Calculated properties

NaPb4Ta3O12 in Im-3m / HSE / CBM effective mass: 0.27 m_0
Cs2MgSnSe4 in I-42m / HSE / CBM effective mass: 0.33 m_0
Rb2ZrBrCl5 in I4mm / r²SCAN (remark: doubtful) / CBM effective mass: 1.86 m_0
PbHgSSe in P3m1 / r²SCAN (remark: doubtful) / CBM effective mass: 0.26 m_0
Cs3Fe2Cl9 in P-3m1 / r2SCAN+U+rVV10 / CBM effective mass: 3.50 m_0
Mn6O5F7 in P1 / r2SCAN+U / CBM effective mass: 3.80 m_0
HfS2 in R-3m, two-dimensional (2D) nanosheet, number of layers: 3 / HSE06+D3 / CBM effective mass: 0.43 m_0
BaMgPH in P3m1 / r²SCAN / CBM effective mass: 0.43 m_0
pyrochlore Hg2Ni2OF6 / r2SCAN+U / CBM effective mass: 0.44 m_0
CsCl3 in R-3m / AM05 / CBM effective mass: 1.04 m_0
ordered BiSBr0.5I0.5 in Pmm2 / r2SCAN+D3(BJ) / CBM effective mass: 0.20 m_0
MgSnAsP in I212121 / r2SCAN+rVV10 / CBM effective mass: 0.14 m_0
ordered Ca2Ge0.5Si0.5 in R-3m / r²SCAN / CBM effective mass: 0.49 m_0
BaPdH2Cl8 in P-1 / r2SCAN+rVV10 / CBM effective mass: 5.30 m_0
TiSi3C4 in Pmm2 / r²SCAN / CBM effective mass: 0.47 m_0
Cs2NaUBr6 in Fm-3m / r2SCAN+U / CBM effective mass: 4.00 m_0